Computed values

La3Co2Sn7 (space group Cmmm)
functional: r2SCAN
bulk elastic modulus: 74 GPa

PbIn2O4 (space group R-3m)
functional: r2SCAN
remark: doubtful: it includes the strain energy of another functional's geometry
heat of formation: -1.51 eV per atom

epsilon-silver vanadium oxide, at 300 K
functional: r2SCAN
intragranular κ_lat along the a axis (grain size 100 nm): 1.0 W/m·K
κL ∥ b (within one 100 nm grain): 2.9 W/m·K
lattice thermal conductivity along the c axis within a single 100 nm grain: 1.0 W/m·K

Rb2ThCl6 (space group P21/c)
functional: r2SCAN+rVV10
energy above the convex hull: 54 meV/atom
E_coh: 4.25 eV per atom
mass density: 3.41 g/cm^3
ΔEf with SOC: -2.482 eV per atom

W3MoTe2Se2S4 (space group P3m1)
functional: r2SCAN+rVV10
heat of formation: -0.59 eV per atom

Na2Tl7 (space group P-31m)
functional: r2SCAN
average net Bader charge per Na atom: 0.77 e
average net Bader charge per Tl atom: -0.22 e

BaBi2O4 (space group C2/m)
functional: r2SCAN+rVV10
heat of formation: -1.88 eV per atom

CrAsS3 (space group Pnma), at 600 K
functional: r2SCAN+rVV10
frequency at 50% cumulative lattice thermal conductivity: 84 cm^-1
frequency at 90% cumulative lattice thermal conductivity: 161 cm^-1

Sc2Ni9Al (space group P4/mmm)
functional: r2SCAN
saturation magnetic polarisation Js: 0.17 T
spin polarization of the density of states at the Fermi level: -75 %

Sr2Pd3Ge (space group R-3m), (10-11) facet, terminated by a half-occupied layer of Pd over Sr
functional: r2SCAN
half the trace of the surface stress tensor (tensile positive): 1.5 N/m

La2UN4 (space group Pbam)
functional: r2SCAN
heat of formation: -1.70 eV per atom

Hf4Zr3N8 (space group C2/m)
functional: r2SCAN
modulus of rigidity: 172 GPa
modulus of elasticity in tension: 418 GPa
transverse contraction ratio: 0.21
mass density: 9.83 g/cm^3
modulus of hydrostatic compression: 243 GPa
universal anisotropy index A^U: 0.07